First-principles data

Y₆GaSe₅ (C2/m, monoclinic); r²SCAN; L* (CIELAB colour): 61; a* (CIELAB colour): 2; b*: 0.00; chroma C*: 2
Sr2ZrO4 (Pbam); r²SCAN; Sr root mean square displacement (1D RMSD) at 298 K: 0.076 angstrom; Zr root mean square displacement (1D RMSD) at 298 K: 0.067 angstrom; O root mean square displacement (1D RMSD) at 298 K: 0.079 angstrom